Simulation summary

We ran DFT (r2SCAN) on La6Mg2CO [Fm-3m] and found that its reflectance (450 nm) is 49 %, its reflectance (550 nm) is 57 %, its reflectance (633 nm) is 59 % and its reflectance (650 nm) is 59 %.
We ran DFT (r2SCAN) on HfTiZnC [R3m] and found that its reflectance (450 nm) is 47 %, its reflectance (550 nm) is 38 %, its reflectance (633 nm) is 48 % and its reflectance (650 nm) is 49 %.
When tetragonal Ba₅Rh₂Au [I4/mcm] is calculated with DFT (r2SCAN), the reflectance (450 nm) is 53 %, the reflectance (550 nm) is 51 %, the reflectance (633 nm) is 53 % and the reflectance (650 nm) is 53 %.
When tetragonal CaScZrPt₂ [I4̄m2] is calculated with DFT (r2SCAN), the reflectance (450 nm) is 34 %, the reflectance (550 nm) is 47 %, the reflectance (633 nm) is 42 % and the reflectance (650 nm) is 42 %.
When cubic EuS [Pm3̄m] is calculated with DFT (r2SCAN), the reflectance (450 nm) is 26 %, the reflectance (550 nm) is 20 %, the reflectance (633 nm) is 16 % and the reflectance (650 nm) is 15 %.
When cubic HfRuIrZn [F4̄3m] is calculated with DFT (r2SCAN), the reflectance (450 nm) is 37 %, the reflectance (550 nm) is 52 %, the reflectance (633 nm) is 56 % and the reflectance (650 nm) is 56 %.
We ran DFT (r2SCAN) on monoclinic Ca₄AlP [P2/c] and found that its reflectance (450 nm) is 27 %, its reflectance (550 nm) is 33 %, its reflectance (633 nm) is 41 % and its reflectance (650 nm) is 42 %.
When AgAu5In2 [Pbam] is calculated with DFT (r2SCAN), the reflectance (450 nm) is 64 %, the reflectance (550 nm) is 75 %, the reflectance (633 nm) is 77 % and the reflectance (650 nm) is 77 %.
We ran DFT (r2SCAN) on cubic ScMgAuAl [F4̄3m] and found that its reflectance (450 nm) is 46 %, its reflectance (550 nm) is 39 %, its reflectance (633 nm) is 51 % and its reflectance (650 nm) is 52 %.
We ran DFT (r2SCAN) on orthorhombic Ca₅MgIn₆ [Immm] and found that its reflectance (450 nm) is 57 %, its reflectance (550 nm) is 58 %, its reflectance (633 nm) is 68 % and its reflectance (650 nm) is 70 %.
We ran DFT (r2SCAN) on rhombohedral NiPd₂Sn₄ [R3̄m] and found that its reflectance (450 nm) is 66 %, its reflectance (550 nm) is 62 %, its reflectance (633 nm) is 62 % and its reflectance (650 nm) is 61 %.
We ran DFT (r2SCAN) on hexagonal CaPd₆Sn [P6̄m2] and found that its reflectance (450 nm) is 50 %, its reflectance (550 nm) is 58 %, its reflectance (633 nm) is 61 % and its reflectance (650 nm) is 63 %.
When monoclinic YPdZn [C2/m] is calculated with DFT (r2SCAN), the reflectance (450 nm) is 45 %, the reflectance (550 nm) is 57 %, the reflectance (633 nm) is 68 % and the reflectance (650 nm) is 69 %.
When orthorhombic LaIn₆Sn [Cmmm] is calculated with DFT (r2SCAN), the reflectance (450 nm) is 74 %, the reflectance (550 nm) is 77 %, the reflectance (633 nm) is 80 % and the reflectance (650 nm) is 80 %.
We ran DFT (r2SCAN) on CaYPd4Al2 [P-6m2] and found that its reflectance (450 nm) is 39 %, its reflectance (550 nm) is 51 %, its reflectance (633 nm) is 70 % and its reflectance (650 nm) is 71 %.
We ran DFT (r2SCAN) on rhombohedral ordered Ta₀.₅Nb₀.₅C [R3̄m] and found that its reflectance (450 nm) is 31 %, its reflectance (550 nm) is 47 %, its reflectance (633 nm) is 59 % and its reflectance (650 nm) is 61 %.